DFT results

Compound, Space group, Theory, Remark, Result
InGaMgO₄, "R3m, no. 160", LDA, -, unit cell volume (hexagonal axes) 241.4 Å³; number of formula units Z 3
CoTiF₆, "Fm3̄m, no. 225", GGA-PBEsol, not the ground state, conventional cell volume 458.8 Å³; number of formula units Z 4
Zr2AuIn3, R-3m, r²SCAN, -, unit cell volume (hexagonal axes) 381.5 Å³; number of atoms in the cell 18; volume per atom 21.20 Å³
Mn₆Co₅Ge, "Cmmm, no. 65", r²SCAN, -, unit cell volume (Z = 2) 290.9 Å³
Sc₄AlSeS₂, "P2/m, no. 10", LDA, -, conventional cell volume (8 atoms) 144.7 Å³
Mn2SeO6, P42/mnm, PBE+U, -, volume of the conventional unit cell 192.4 Å³; number of formula units Z 2
Li₄S, "I4₁/amd, no. 141", r²SCAN+rVV10, -, conventional cell volume 364.0 Å³; number of atoms in the cell 20; volume per atom 18.20 Å³
ZnSnO3, R32, MACE-MPA-0 (machine-learned potential), -, volume of the conventional unit cell (hexagonal axes) 355.3 Å³; number of formula units Z 6